Computed values

crystal, symmetry, system, method, remark, result
Ge2 O8 Si1 Sn1, No. 12, -, r2SCAN, -, directional harmonic mean hole mass ⟨1/mh*⟩⁻¹ 1.392 m0
Rb2NaLi3H6, C2, -, r2SCAN+D3(BJ), -, directional harmonic mean hole mass ⟨1/mh*⟩⁻¹ 0.636 m0; ω_max(Γ) of the simulation cell 1152 cm-1
Br1 Cl5 Cs3 Lu1, No. 1, -, HSE06, doubtful, directional harmonic mean hole mass ⟨1/mh*⟩⁻¹ 3.971 m0
Al1 Ga1 Se3, No. 36, +1% strain applied along the [001] axis, BEEF-vdW, doubtful: it relaxed to a cell whose proportions differ from the given one's by over 8%, directional harmonic mean hole mass ⟨1/mh*⟩⁻¹ 0.740 m0; energy difference ΔE with respect to the unstrained lattice -0.075 meV per atom; σ_uniaxial (tensile > 0) 0.703 GPa
Cs4K3RbHg4Te4, P222, -, PBEsol, -, directional harmonic mean hole mass ⟨1/mh*⟩⁻¹ 0.640 m0; CsRbHgTe–CsKHgTe mixing energy (P4222 endmembers as reference) 4.065 meV per atom
Kr, No. 225, -, HSE06+D3, doubtful, directional harmonic mean hole mass ⟨1/mh*⟩⁻¹ 2.670 m0
Br6 F3 La1 Lu1 Y1, No. 8, -, r2SCAN+D3(BJ)-ATM, doubtful, directional harmonic mean hole mass ⟨1/mh*⟩⁻¹ 1.540 m0
Ba1 O6 Te1 W1, No. 143, -, PBEsol, doubtful: two programs disagree under PBEsol, directional harmonic mean hole mass ⟨1/mh*⟩⁻¹ 2.790 m0
CuFeBr2I2, P1, +1% biaxial strain in the (010) plane, r2SCAN+rVV10, doubtful: it relaxed to a cell whose proportions differ from the given one's by over 8%, directional harmonic mean hole mass ⟨1/mh*⟩⁻¹ 1.484 m0; largest local spin magnetic moment μ_spin 3.717 Bohr magnetons; energy difference ΔE with respect to the unstrained lattice 0.538 meV per atom; average in-plane stress (σxx + σyy)/2 (tensile > 0) 0.273 GPa
Ga2 Se2 Te2 Zn1, No. 5, -, r2SCAN, -, directional harmonic mean hole mass ⟨1/mh*⟩⁻¹ 0.270 m0; ω_max(Γ) of the simulation cell 235.0 cm-1
Ba6Sc3AlO12, Amm2, -, r2SCAN, -, directional harmonic mean hole mass ⟨1/mh*⟩⁻¹ 1.486 m0; Ba3Al2O6–Ba3Sc2O6 mixing energy (I4/mmm endmembers as reference) -0.029 meV per atom
KTlAu2I4, I222, -, r2SCAN, -, directional harmonic mean hole mass ⟨1/mh*⟩⁻¹ 1.911 m0